DFT results

1T-IrTe2 was studied in DFT-LDA, where its unit-cell volume equals 70.40 Å³ and its number of atoms in the cell equals 3.
Sc5Ag4Si in P4/mmm was studied in r2SCAN meta-GGA, where its unit-cell volume (Z = 1) equals 195.3 Å³.
Ca3Pb2As2Se2 in P-3m1 was studied in r2SCAN+rVV10, where its unit-cell volume equals 245.4 Å³, its number of formula units Z equals 1 and its volume per atom equals 27.27 Å³.
Within PET-OMat-S (machine-learned potential), TiIr2Ga in Fm-3m is found to have a unit-cell volume of 235.6 Å³ and a number of formula units Z of 4.
Within r2SCAN+SOC, Fr2SbIBr4 in I4mm is found to have a unit-cell volume of 722.8 Å³ and a number of atoms in the cell of 16.
ordered Sn0.5Ge0.5 in Imm2 was studied in SevenNet-l3i5 (machine-learned potential), where its unit-cell volume (16 atoms) equals 472.5 Å³ and its volume per atom equals 29.53 Å³.
Within HSE06 hybrid DFT, MoIr in P4/mmm is found to have a unit-cell volume of 29.04 Å³ and a number of formula units Z of 1.
SrVN2 in P2_1/c was studied in vdW-DF-cx (remark: doubtful), where its unit-cell volume equals 233.8 Å³ and its number of formula units Z equals 4.
Within vdW-DF-cx, PtGaSi in F-43m is found to have a unit-cell volume (Z = 4) of 203.3 Å³.
PtCu15Au4 in P4/mmm was studied in r2SCAN meta-GGA, where its unit-cell volume equals 258.0 Å³, its number of formula units Z equals 1 and its volume per atom equals 12.90 Å³.
NaCuAl2Se4 in I-4 was studied in GGA-PBEsol, where its unit-cell volume equals 378.1 Å³ and its number of atoms in the cell equals 16.
Within PET-MAD-S 1.6+D3(BJ) (machine-learned potential), BiSbSTe2 in R3m is found to have a unit-cell volume (hexagonal axes) of 459.8 Å³ and a number of atoms in the cell of 15.
Zr2N2S in P6_3/mmc was studied in r2SCAN meta-GGA, where its unit-cell volume (Z = 2) equals 145.8 Å³.
Within PET-MAD-S 1.6 (machine-learned potential), TiZrN2 in P-6m2 is found to have a unit-cell volume of 43.15 Å³, a number of formula units Z of 1 and a volume per atom of 10.79 Å³.
Within r2SCAN meta-GGA, MgTi2C in R3m is found to have a unit-cell volume (hexagonal axes) of 185.6 Å³ and a number of formula units Z of 3.
Within r2SCAN meta-GGA, Sc3BN4 in R-3m is found to have a unit-cell volume (hexagonal axes) of 237.2 Å³ and a number of formula units Z of 3.
Within MACE-MPA-0 (machine-learned potential), RuWN2 in P4/mmm is found to have a unit-cell volume (Z = 1) of 40.17 Å³.
CsFeGeO4 in P63 was studied in r2SCAN+U, where its unit-cell volume (Z = 2) equals 254.4 Å³.
HfTa8 in I4/mmm was studied in r2SCAN meta-GGA, where its unit-cell volume equals 332.8 Å³ and its number of formula units Z equals 2.
CuInAlTe4 in P1 was studied in r2SCAN+rVV10, where its unit-cell volume equals 862.7 Å³, its number of atoms in the cell equals 28 and its volume per atom equals 30.81 Å³.
CdHg3ZnTe5 in R3m was studied in vdW-DF2, where its unit-cell volume (hexagonal axes) equals 1168 Å³ and its number of formula units Z equals 3.
RuAl5 in P4/mmm was studied in OFR2, where its unit-cell volume equals 91.04 Å³ and its number of formula units Z equals 1.
Within r2SCAN+rVV10, orthorhombic antiperovskite Ba3SiO is found to have a unit-cell volume of 608.2 Å³ and a number of atoms in the cell of 20.
Within r2SCAN meta-GGA, Ba3Fe2RuO9 in P-3m1 is found to have a unit-cell volume (30 atoms) of 380.4 Å³ and a volume per atom of 12.68 Å³.